Compound, Space group, Functional, Remark, Result
body-centered cubic potassium, -, revPBE, -, conventional cell volume 159.1 Å³; number of atoms in the cell 2
Sn₅Ge₁₁, "Pmm2, #25", GFN1-xTB (tight binding), -, conventional cell volume 425.4 Å³; number of formula units Z 1; volume per atom 26.59 Å³
GaAl₂P₃, "P3m1, #156", DFT (PBEsol), -, conventional cell volume (Z = 1) 122.1 Å³
Zr4Co4Ge7, I4/mmm, r2SCAN meta-GGA, -, conventional cell volume 908.4 Å³; number of atoms in the cell 60
MoSc₆As₂, "P6̄2m, #189", PET-OMAD-S (machine-learned potential), -, conventional cell volume (Z = 1) 178.6 Å³
Ni₃Rh₂CoZr₂, "F222, #22", DFT (PBEsol), -, conventional cell volume (64 atoms) 859.7 Å³
CaAu2In2, I4/mmm, DFT (PBEsol), -, conventional cell volume 231.7 Å³; number of formula units Z 2
BiFeO₃ (bismuth ferrite), "P4mm, #99", PET-OMat-S (machine-learned potential), not the ground state, conventional cell volume 69.62 Å³; number of atoms in the cell 5